First-principles data

1. Ca₂GaIrO₆ (#14): r2SCAN Curie Weiss temperature -59 K
2. TaFeCoZn (#216): r2SCAN Curie Weiss temperature -516 K
3. K2Cu3As4O12 (C2/m): r²SCAN+U Curie Weiss temperature -41 K
4. Li₃NiCoMnO₆ (#5): r²SCAN+U Curie Weiss temperature -25 K
5. MnAl5 (Pmma): r2SCAN Curie Weiss temperature 183 K
6. CuPd₂PtO₆ (#65): r2SCAN Curie Weiss temperature 52 K
7. FrCrF₄ (#189): r²SCAN+U Curie Weiss temperature -76 K
8. MnScInF6 (P312): r²SCAN+U Curie Weiss temperature 0.35 K
9. beta-Ti₆Sn₅: r2SCAN Curie Weiss temperature 83 K
10. CaMn₄Si₅O₁₅ (#2): r²SCAN+U Curie Weiss temperature -16 K
11. Ba₄La₂RuSbO₁₂ (#12): r2SCAN Curie Weiss temperature -103 K
12. Cd₂FeGeO₄ (#1): r²SCAN+U Curie Weiss temperature -24 K
13. TaVIr₂ (#123): r2SCAN (remark: With all its spins parallel, the crystal lies 10 meV per spin above this order in r2SCAN, which is far more than in the model. So its spins don't follow the model, and none of these values can be relied on) Curie Weiss temperature 254 K
14. HfTi₆In (#38): r2SCAN Curie Weiss temperature -190 K
15. Na₂AuF₆ (#14): r2SCAN Curie Weiss temperature -0.82 K
16. Ti₄NiAu (#123): r2SCAN Curie Weiss temperature -47 K, magnon bandwidth 117 meV
17. SrNi₂Ti₂O₇ (#42): r2SCAN Curie Weiss temperature -300 K
18. KMnSnCl₅ (#15): r²SCAN+U+rVV10 Curie Weiss temperature -5.3 K
19. ordered Cs₀.₅Na₀.₅RuO₄ (#12): r2SCAN Curie Weiss temperature -17 K
20. RaVSi₂O₇ (#139): r²SCAN+U Curie Weiss temperature -6.9 K
21. CuC₆O₆S₂F₄·6H₂O (#2): r²SCAN+rVV10 Curie Weiss temperature 0.094 K
22. CrSnSbO₆ (#102): r²SCAN+U Curie Weiss temperature -3.1 K
23. Cs2MnO4 (Pnma): r²SCAN+U Curie Weiss temperature 1.6 K
24. Ca4Ti4O11 (Pm): r2SCAN Curie Weiss temperature -56 K